First-principles data

Crystal; Symmetry; Method; Mixing enthalpy with respect to Fm-3m PbSe and Fm-3m PbS [meV/atom]
Pb2SeS; P4/mmm; PET-OMAD-S (machine-learned potential); 11.07